Calculated properties

Within DFT-r2SCAN, La3In2Al2 (space group C2/m) is found to have an E above hull of 53 meV/atom, an energy of cohesion of 3.95 eV atom⁻¹, an electronic density of states at the Fermi level N(E_F) of 0.70 per eV per atom, a band value of the electronic specific heat coefficient of 11.55 mJ/(mol K²) and a density of 5.58 g/cm³.

Within DFT-r2SCAN, Ga1 In1 Sc2 (space group No. 51) is found to have an E above hull of 66 meV/atom, an energy of cohesion of 3.88 eV atom⁻¹, an electronic density of states at the Fermi level N(E_F) of 0.41 per eV per atom, a band value of the electronic specific heat coefficient of 3.84 mJ/(mol K²) and a density of 5.56 g/cm³.

Ca1 La2 N2 (space group No. 71) was studied in DFT-r2SCAN, where its E above hull equals 109 meV/atom, its energy of cohesion equals 5.02 eV atom⁻¹, its electronic density of states at the Fermi level N(E_F) equals 0.36 per eV per atom, its band value of the electronic specific heat coefficient equals 4.20 mJ/(mol K²) and its density equals 5.22 g/cm³.

Ba4 F19 Mg6 (space group No. 197) was studied in DFT-r2SCAN, where its E above hull equals 56 meV/atom, its energy of cohesion equals 5.08 eV atom⁻¹, its electronic density of states at the Fermi level N(E_F) equals 0.11 per eV per atom, its band value of the electronic specific heat coefficient equals 7.8 mJ/(mol K²) and its density equals 4.15 g/cm³.

Within DFT-r2SCAN, Bi1 In2 Sb1 (space group No. 115) is found to have a mean linear expansion coefficient α at room temperature of 5.694 ppm/°C, an average Grüneisen parameter at room temperature of 0.617, a C_p at room temperature of 97.52 J/(mol K) and an entropy at 298.15 K of 187.40 J/(mol K).

Ca6CoN5 (space group P63/mcm) was studied in DFT-r2SCAN, where its vib. entropy (50 K) equals 13 J/(mol K), its vib. entropy (100 K) equals 62 J/(mol K), its vib. entropy (200 K) equals 176 J/(mol K), its vib. entropy (298 K) equals 269 J/(mol K), its vib. entropy (600 K) equals 458 J/(mol K) and its vib. entropy (1000 K) equals 607 J/(mol K).

Within DFT-r2SCAN, Mg3ZrPt4 (space group Pmma) is found to have an E above hull of 7 meV/atom, an energy of cohesion of 5.17 eV atom⁻¹, an electronic density of states at the Fermi level N(E_F) of 0.26 per eV per atom, a band value of the electronic specific heat coefficient of 4.88 mJ/(mol K²), a density of 11.96 g/cm³ and a SOC-corrected formation energy of -0.948 eV atom⁻¹.

V2Mn4GeSi (space group P4/mmm) (P4/mmm order with 100% unlike pairs) was studied in PBEsol+DMFT, where its electronic specific heat coefficient equals 24.608 mJ/(mol K²).

BaCaPtAs2 (space group Cmc21) was studied in PET-MAD, harmonic, on a structure that the potential relaxed and DFT didn't, where its edge ratio ν_high/ν_low of the lowest-lying vibrational band gap predicted by an ML potential (1 for a gapless spectrum) equals 1, its vibrational zero-point energy calculated with a machine learning force field equals 23.4 meV/atom and its harmonic lattice entropy at 298 K from ML force field phonons equals 202.0 J/(mol K).

Pd4InSi (space group Pnma) was studied in DFT-r2SCAN, where its E above hull equals 13 meV/atom, its energy of cohesion equals 4.53 eV atom⁻¹, its electronic density of states at the Fermi level N(E_F) equals 0.31 per eV per atom, its band value of the electronic specific heat coefficient equals 4.38 mJ/(mol K²) and its density equals 10.04 g/cm³.

Within DFT-r2SCAN, Sr2BeReN4 (space group P21/m) is found to have an E above hull of 4 meV/atom, an energy of cohesion of 5.21 eV atom⁻¹, an electronic density of states at the Fermi level N(E_F) of 0.25 per eV per atom, a band value of the electronic specific heat coefficient of 4.80 mJ/(mol K²), a density of 6.05 g/cm³ and a SOC-corrected formation energy of -0.945 eV atom⁻¹.

Al1 Sn3 Zr12 (space group No. 123) was studied in DFT-r2SCAN, where its E above hull equals 32 meV/atom, its energy of cohesion equals 5.47 eV atom⁻¹, its electronic density of states at the Fermi level N(E_F) equals 0.85 per eV per atom, its band value of the electronic specific heat coefficient equals 31.8 mJ/(mol K²), its density equals 6.98 g/cm³ and its SOC-corrected formation energy equals -0.371 eV atom⁻¹.

Within r2SCAN+rVV10, Mn1 Na6 Te4 (space group No. 186) is found to have a heat capacity at 50 K and constant volume of 128 J/(mol K), a heat capacity at 100 K and constant volume of 213 J/(mol K), a heat capacity at 200 K and constant volume of 256 J/(mol K), a heat capacity at 298 K and constant volume of 266 J/(mol K), a heat capacity at 600 K and constant volume of 272 J/(mol K) and a heat capacity at 1000 K and constant volume of 274 J/(mol K).

Hf1 Mo1 Se8 Sn2 (space group No. 12) (-0.75% biaxial strain in the (010) plane) was studied in PBEsol+DMFT, where its electronic specific heat coefficient equals 37.04 mJ/(mol K²).

Within DFT-r2SCAN, Cl1 K7 N12 (space group No. 148) is found to have an E above hull of 44 meV/atom, an energy of cohesion of 3.60 eV atom⁻¹, an electronic density of states at the Fermi level N(E_F) of 0.40 per eV per atom, a band value of the electronic specific heat coefficient of 19.0 mJ/(mol K²) and a density of 1.89 g/cm³.

Rh2 Sn1 Ti1 (space group No. 139) was studied in DFT-r2SCAN, where its E above hull equals 0.0 meV/atom, its energy of cohesion equals 5.49 eV atom⁻¹, its electronic density of states at the Fermi level N(E_F) equals 0.38 per eV per atom, its band value of the electronic specific heat coefficient equals 3.60 mJ/(mol K²), its density equals 9.96 g/cm³ and its SOC-corrected formation energy equals -0.780 eV atom⁻¹.

Ca2Ni6SnC (space group R-3m) (+1.2% biaxial strain in the (0001) plane) was studied in PBEsol+DMFT, where its electronic specific heat coefficient equals 19.41 mJ/(mol K²).

Al1 Ca1 Ga2 Pt4 (space group No. 166) was studied in DFT-r2SCAN, where its E above hull equals 102 meV/atom, its energy of cohesion equals 5.14 eV atom⁻¹, its electronic density of states at the Fermi level N(E_F) equals 0.36 per eV per atom, its band value of the electronic specific heat coefficient equals 6.72 mJ/(mol K²), its density equals 11.91 g/cm³ and its SOC-corrected formation energy equals -0.844 eV atom⁻¹.

Al2 Mg1 Se4 (space group No. 121) was studied in DFT-r2SCAN, where its lowest zone-centre optic mode frequency (negative when imaginary) equals 94.39 cm⁻¹, its mean linear expansion coefficient α at room temperature equals 7.110 ppm/°C, its average Grüneisen parameter at room temperature equals 0.584, its C_p at room temperature equals 158.41 J/(mol K) and its entropy at 298.15 K equals 217.84 J/(mol K).

BaMgTe2 (space group Pnma) (element: Te) was studied in PBEsol, harmonic, where its top-to-bottom frequency ratio of the lowest-lying gap in the PBEsol phonon spectrum (1 when there is no gap) equals 1.13, its phonon zero-point energy (ZPE) with the PBEsol functional equals 20.1 meV/atom, its PBEsol vibrational entropy S_vib at 298 K equals 181.6 J/(mol K), its PBEsol tellurium phonon band center equals 85 cm⁻¹, its tellurium mean force constant ⟨F⟩ calculated with PBEsol equals 65 N/m and its one-dimensional root mean square displacement of tellurium atoms at 0 K (PBEsol) equals 0.0432 Å.

Ca1 Ga5 Ir1 (space group No. 123) was studied in DFT-r2SCAN, where its E above hull equals 60 meV/atom, its energy of cohesion equals 3.81 eV atom⁻¹, its electronic density of states at the Fermi level N(E_F) equals 0.28 per eV per atom, its band value of the electronic specific heat coefficient equals 4.69 mJ/(mol K²), its density equals 7.55 g/cm³ and its SOC-corrected formation energy equals -0.459 eV atom⁻¹.

C1 Ga1 Nb2 (space group No. 166) (on the lattice of V2GaC) was studied in PBEsol+DMFT, where its electronic specific heat coefficient equals 3.528 mJ/(mol K²).

Ir2 Pt2 Rh3 (space group No. 12) was studied in PBEsol+DMFT, where its electronic specific heat coefficient equals 25.844 mJ/(mol K²).

Within DFT-r2SCAN, Ba6PtZn2 (space group P21/c) is found to have an E above hull of 50 meV/atom, an energy of cohesion of 2.62 eV atom⁻¹, an electronic density of states at the Fermi level N(E_F) of 0.89 per eV per atom, a band value of the electronic specific heat coefficient of 18.90 mJ/(mol K²), a density of 4.62 g/cm³ and a SOC-corrected formation energy of -0.284 eV atom⁻¹.

Al1 V1 (space group No. 65) was studied in DFT-PBEsol, where its lowest zone-centre optic mode frequency (negative when imaginary) equals 215.0 cm⁻¹, its mean linear expansion coefficient α at room temperature equals 8.915 ppm/°C, its average Grüneisen parameter at room temperature equals 1.542, its C_p at room temperature equals 45.00 J/(mol K) and its entropy at 298.15 K equals 45.52 J/(mol K).

Within DFT-r2SCAN, BiMg2O4 (space group C2/m) is found to have an E above hull of 120 meV/atom, an energy of cohesion of 4.49 eV atom⁻¹, an electronic density of states at the Fermi level N(E_F) of 0.18 per eV per atom, a band value of the electronic specific heat coefficient of 2.87 mJ/(mol K²), a density of 5.37 g/cm³ and a SOC-corrected formation energy of -1.982 eV atom⁻¹.

Cu2 S1 Se2 Si1 (space group No. 36) was studied in DFT-r2SCAN, where its heat capacity at 50 K and constant volume equals 43.2 J/(mol K), its heat capacity at 100 K and constant volume equals 86.4 J/(mol K), its heat capacity at 200 K and constant volume equals 123.6 J/(mol K), its heat capacity at 298 K and constant volume equals 136.2 J/(mol K), its heat capacity at 600 K and constant volume equals 145.8 J/(mol K) and its heat capacity at 1000 K and constant volume equals 148.2 J/(mol K).

Within DFT-r2SCAN, Pd1 Ti4 Zn1 (space group No. 123) is found to have an E above hull of 0.0 meV/atom, an energy of cohesion of 4.37 eV atom⁻¹, an electronic density of states at the Fermi level N(E_F) of 0.70 per eV per atom, a band value of the electronic specific heat coefficient of 9.96 mJ/(mol K²) and a density of 6.29 g/cm³.

Cs2 H4 Zn1 (space group No. 62) was studied in DFT-r2SCAN, where its heat capacity at 50 K and constant volume equals 54.6 J/(mol K), its heat capacity at 100 K and constant volume equals 72.8 J/(mol K), its heat capacity at 200 K and constant volume equals 95.9 J/(mol K), its heat capacity at 298 K and constant volume equals 113.4 J/(mol K), its heat capacity at 600 K and constant volume equals 144.2 J/(mol K) and its heat capacity at 1000 K and constant volume equals 161.0 J/(mol K).

Within DFT-r2SCAN, InGaAl2N4 (space group Amm2) is found to have a lowest zone-centre optic mode frequency (negative when imaginary) of 117.8 cm⁻¹, a mean linear expansion coefficient α at room temperature of 3.503 ppm/°C, an average Grüneisen parameter at room temperature of 0.830, a C_p at room temperature of 135.04 J/(mol K) and an entropy at 298.15 K of 114.32 J/(mol K).

Pb (space group Im-3m) was studied in DFT-r2SCAN, where its E above hull equals 42 meV/atom, its energy of cohesion equals 2.78 eV atom⁻¹, its electronic density of states at the Fermi level N(E_F) equals 0.58 per eV per atom, its band value of the electronic specific heat coefficient equals 1.36 mJ/(mol K²), its density equals 11.11 g/cm³ and its SOC-corrected formation energy equals 0.025 eV atom⁻¹. Measurements on Pb (Fm-3m) find a Sommerfeld coefficient of 2.98 mJ/(mol K²) (calorimetry) and a density of 11.34 g/cm³ (at STP). Measurements on Pb (fcc, Fm-3m) find a cohesive energy of 46.3 kcal/mol (latent heat of sublimation).

LiLaPd6B (space group F-43m) (element: Li) was studied in r2SCAN, harmonic, where its ratio of the frequencies just above and just below the lowest phonon gap in r2SCAN (1 for a gapless spectrum) equals 1.05, its r2SCAN zero-point vibrational energy equals 33.0 meV/atom, its vibrational entropy S_vib at 298 K (r2SCAN) equals 313.2 J/(mol K), its average vibrational frequency of Li (r2SCAN) equals 249 cm⁻¹, its lithium mean force constant ⟨F⟩ calculated with r2SCAN equals 25 N/m and its single-axis r.m.s. atomic displacement √⟨u²⟩ of Li at T = 0 K (r2SCAN meta-GGA) equals 0.1001 Å.